Calculated properties

triclinic W₃TeO₁₂ in #1; r²SCAN+U; ε_inf: 5.66; lowest optical phonon frequency: 63 cm^-1; frequency of the highest optical mode at the Γ point (LO–TO splitting included): 1047 cm^-1; highest principal index of refraction: 2.41; largest principal value of Z*(W): 10.58 e